Calculated properties

compound  space group  theory  result
film of Sr$_5$Si$_3$ on Ge(100)  -  r²SCAN  interface energy -0.417 J m⁻²
DyP5  P21/m  r²SCAN  average on-site force constant of Dy 127 N/m; average on-site force constant of P 202 N/m